Simulation summary

With DFT (r2SCAN), we obtain for tetragonal PuGa<sub>6</sub> (space group P4/nbm, no. 125) an absorption cross section per unit volume of a small sphere in water from 400 to 700 nm of 8.9 μm²/μm³ and an absorption cross section per unit volume of a small sphere in water from 700 to 1350 nm of 3.2 μm²/μm³.